Computed values

| Formula | System | Functional | Cleavage energy [J m⁻²] |
|---|---|---|---|
| orthorhombic SiAs2 | 2D sheet, 3 monolayers | r2SCAN+D3(BJ) | 0.4 |